[r²SCAN] cubic Zr3InN (Pm-3m), [001] axis strained uniaxially by -3%: uniaxial stress, positive in tension = -0.704 GPa